Computed values

ScSb3Te6 (space group R-3m), Ti on Sb's site / the study of a defect in HSE06 (with r²SCAN+rVV10's lattice and size correction) / defect's donor level by HSE06, below the conduction-band bottom: 0.79 eV / defect's acceptor level by HSE06, above the valence-band top: 0.88 eV / defect's deepest level by HSE06, from the nearer band edge: 0.23 eV
Cd3O2S (space group Cc), hydrogen in an interstitial position / DD-RSH-CAM / transition level above valence band (+1/0): 1.56 eV / transition level below conduction band (+1/0): 0.01 eV
AuCr2V3 (space group P4/mmm) / r2SCAN meta-GGA / electrons per atom (filled shells, V 3d): 3.9 / band centre from the Fermi level (filled shells, V 3d): -1.70 eV / electrons per atom (filled shells, Cr 3d): 5.2 / band centre from the Fermi level (filled shells, Cr 3d): -1.82 eV / electrons per atom (filled shells, Au 5d): 9.6 / band centre from the Fermi level (filled shells, Au 5d): -5.54 eV
La2W2O9 (space group P-1), at 300 K / r2SCAN meta-GGA / lattice thermal conductivity: 1.8 W/(m K) / isotopically pure lattice thermal conductivity: 1.8 W/(m K) / lattice thermal conductivity in 100 nm grains: 1.6 W/(m K) / lattice thermal diffusivity: 0.77 mm²/s / isochoric heat capacity: 2.34 MJ/(m³ K) / heat capacity weighted anharmonic linewidth percent of frequency: 3.0
Ca6Co3RhO12 (space group P-1) / r²SCAN+U / energy above hull: 27 meV/atom / density: 4.64 g/cm³
LiAgHgSnS3Te (space group Cm) / PET-OMat-S (machine-learned potential) / shear modulus (Hill average): 12.35 GPa / Young's modulus (Hill average): 32.86 GPa / highest zone-centre vibration of the computed cell: 383.7 cm⁻¹ / energy relative to the P1 order: 33.63 meV/atom / Poisson's ratio (Hill average): 0.331 / longitudinal speed of sound in a polycrystal: 3.098 km/s
CdAl2Cl8 (space group Pc) / r²SCAN+rVV10 / mean Bader basin volume (Cd): 16.0 Å³ / mean Bader basin volume (Al): 4.6 Å³ / mean Bader basin volume (Cl): 32.8 Å³
Sc2CrGaC (space group P4/mmm) / r2SCAN meta-GGA / colour CIELAB (L*): 73 / colour CIELAB (a*): 1 / colour CIELAB (b*): -2 / colour CIELAB (C*): 2